Crystal  Symmetry  System  Theory  Remark  Result  observed
LiBa3N  C2/m  -  r²SCAN  -  E_form -0.39 eV per atom  -
TiNbO4(OH)  Pnma  -  r2SCAN+rVV10  -  m_e* along b 0.91 m_0; effective mass of electrons along the crystallographic a axis 2.3 m_0  -
Y3Fe2B2N3  I4/mmm  -  r²SCAN  -  electronic density of states near the Fermi level (within about 0.2 eV) 0.230 states/eV per atom; spin polarization P close to the Fermi level -9.35 %; largest local spin magnetic moment μ_spin 1.688 Bohr magnetons  -
VFe4AlSi2  R-3m  (10-11) face, Al-terminated, with Fe beneath, from the bulk band edges  r²SCAN  -  E_vac − E_VBM 3.91 eV  -
ordered In0.6Ga0.4  P4/mbm  -  r²SCAN  -  avg. Bader vol. (In) 25.1 Å³; avg. Bader vol. (Ga) 20.7 Å³  -
Au3SnP7  P2_1/m  -  r2SCAN with spin–orbit coupling  The undoped crystal's own electrons and holes change the coefficient by 10 μV/K or more up to 10¹⁹ per cm³ at 300 K, up to 10²⁰ at 600 K and up to 10²⁰ at 900 K, and the second set's often at heavier doping and lower temperature too. Those values, of which some even have their sign reversed, hang on the gap, and on giving electrons and holes the same relaxation time. r2SCAN usually makes a gap too narrow. HSE06 gives these bands a gap of 0.47 eV  undoped Seebeck coefficient at 300 K in the density-of-states scattering model -153 μV K⁻¹; undoped Seebeck coefficient at 600 K in the density-of-states scattering model -119 μV K⁻¹; undoped Seebeck coefficient at 900 K in the density-of-states scattering model -85 μV K⁻¹  -
CaCr2O4  Pnma  at 600 K  r2SCAN+U  -  κ_L along a 6.4 W/m·K; lattice thermal conductivity along the b axis 14 W/m·K; LTC along the c-axis 7.5 W/m·K  -
Ru2HfIn  Fm-3m  -  r²SCAN  -  total DOS at the Fermi energy calculated with SOC 0.97 per eV per atom  -
C12H16CoN2O8  Imm2  -  r2SCAN+rVV10  -  energy above the hull (EAH) 151 meV atom⁻¹; atomisation energy per atom 4.82 eV per atom; ρ 1.84 g cm⁻³  -
LaTiBiO6  P312  on the lattice of LaZrBiO6  HSE  -  lowest q = 0 optical phonon frequency ν_opt (minus sign if imaginary) 49.90 1/cm  -
hexagonal BN  -  substitutional Mn impurity at the B site  r2SCAN+rVV10 with HSE06 band edges  -  no. of unpaired e⁻ (charge +1) 3; no. of unpaired e⁻ (charge 0) 4; no. of unpaired e⁻ (charge -1) 5; no. of unpaired e⁻ (charge -2) 4  -
Sc3PdCu8  P3m1  neutral missing Sc atom (next to 12 Cu, 1 Pd and 3 Sc), periodic cell with 36 atoms  r²SCAN  -  electronic density of states near the Fermi level (within about 0.4 eV) 0.574 states/eV per atom  -
4H-SnS2  P63mc  Mn on Sn's site  r2SCAN+rVV10, against HSE06's band edges  -  defect donor level below the conduction band edge 1.75 eV; energy of the defect's acceptor level (E_VBM = 0) 2.04 eV; deepest defect level measured from the nearest band edge 0.41 eV  -
A15 Ti3Ir  Pm-3n  (110) surface, ending in Ti over Ti and Ir  r²SCAN  -  work function 3.78 eV  -
Pt on InGaAs2(110)  -  -  r²SCAN  -  specific interfacial energy -0.556 J/m2  -
La3ZnIn2  P4/mmm  -  r²SCAN  -  imaginary part of the interband dielectric function at 0.5 eV 31; imaginary part of the interband dielectric function at 0.75 eV 33; imaginary part of the interband dielectric function at 1 eV 34; imaginary part of the interband dielectric function at 1.25 eV 35; imaginary part of the interband dielectric function at 1.5 eV 32; imaginary part of the interband dielectric function at 2 eV 24  -
monoclinic CuF2  -  -  r²SCAN  -  rate of change of the band gap with pressure -35.1 meV/GPa; calculated change in band gap per unit volumetric strain 2.82 eV; calculated slope of the minimum direct gap vs. ln(V/V_0) 2.46 eV; d ln M/d ln V 0.05; bulk modulus 80.5 GPa  -
MgYRh  Pnma  -  optB88-vdW  -  calculated band gap 0.00 eV  -
SeS  P1  electrons as charge carriers  r2SCAN with spin–orbit coupling  -  (S²σ/τ)_max at T = 300 K 13 ×10¹⁰ W/(m K² s); (S²σ/τ)_max at T = 600 K 40 ×10¹⁰ W/(m K² s); (S²σ/τ)_max at T = 900 K 61 ×10¹⁰ W/(m K² s)  -
CaMgSe2  P4/mmm  -  GGA-PBEsol  -  average volume per atom 23.0 Å³ per atom  -
In4Te3  Pnnm  (010) face, Te-terminated, with In, In and Te beneath, from the bulk band edges  HSE  -  E_vac − E_VBM 4.54 eV  -
GeS  Cmcm  -  r2SCAN+rVV10  -  energy above the hull (EAH) 88 meV atom⁻¹; atomisation energy per atom 3.78 eV per atom; ρ 4.33 g cm⁻³  GeS (Pnma): cohesive energy 715 kJ/mol (heats of formation); GeS (amorphous): density 3.31 g/cm³ (red-brown form, specific gravity)
I4/mmm Gd2BiO2(101) contact to Ama2 Sr2SnS4(010)  -  -  r2SCAN+rVV10 with HSE06 band edges  this method failed a lab check: a barrier's change between two metals on one substrate; 4f levels left out  n-type barrier height 1.09 eV; p-type barrier height 2.50 eV  -
Ca2CuAu3Sn4  P-4m2  -  r²SCAN  -  absorption cross section per unit volume of a small sphere in water from 400 to 700 nm 18 μm²/μm³; absorption cross section per unit volume of a small sphere in water from 700 to 1350 nm 7.3 μm²/μm³  -